DFT results

- HoSmNCl3 (C2/m): r2SCAN+rVV10 electron effective mass along the b axis 1.1 m_0, effective electron mass at 11° to the a direction 1.4 m_0, effective electron mass at 11° to the ab-plane normal 4.2 m_0
- Ti2PdS4 (C2/m): r2SCAN σ_abs/V for a small spherical nanoparticle in water at λ = 400–700 nm 17 μm²/μm³, σ_abs/V for a small spherical nanoparticle in water at λ = 700–1350 nm 8.1 μm²/μm³
- RbCuScS3 (Cmcm): r2SCAN average volume per atom 23.0 Å3/atom
- NiCuO2 (P6_3/mmc): HSE06 theoretical bandgap Eg for a single spin orientation 4.28 eV
- Ga3PAs2 (Imm2): PET-OMAD-S (machine-learned potential) average volume per atom 21.8 Å3/atom
- SnPt6Co (P4/mmm), (001) plane strained biaxially by -1%: r2SCAN near-Fermi-level density of states (DOS, window half-width ≈ 0.2 eV) 0.687 states/eV per atom, electron spin polarization in an energy window around EF -8.31 %, largest single-site spin moment (m_max) 2.438 μB, strain energy 2.585 meV atom⁻¹, mean in-plane stress σ∥ (positive = tensile) -2.801 GPa
- sapphire (alumina), chlorine-carbon pair (Cl_O–C_Al): HSE06 (remark: a lower state of C_Al–Cl_O(+3) may be missing; C_Al–Cl_O can rearrange into a lower defect) μ_spin(q = +3) 1 μB
- Cd2ScPd2 (C2/m): r2SCAN+SOC near-Fermi-level density of states (DOS, window half-width ≈ 0.2 eV) 0.446 states/eV per atom
- NiCoTi2 (I4/mmm): LDA near-Fermi-level density of states (DOS, window half-width ≈ 0.2 eV) 1.292 states/eV per atom
- CdKBO3 (P6_3/mmc): r2SCAN ΔE_hull 40 meV atom⁻¹, cohesive energy (E_coh) 4.80 eV/atom, density 4.48 g/cc
- NiY3 (Cmcm): vdW-DF-C09 near-Fermi-level density of states (DOS, window half-width ≈ 0.2 eV) 1.473 states/eV per atom
- magnesium bismuthate (P4_2/mnm), native magnesium interstitial (Mg_i): r2SCAN with HSE06 band edges (remark: further charges may be stable) trap level Et − Ev (2+/+) 0.99 eV, trap depth Ec − Et (2+/+) 0.05 eV, trap level Et − Ev (+/0) 1.02 eV, trap depth Ec − Et (+/0) 0.01 eV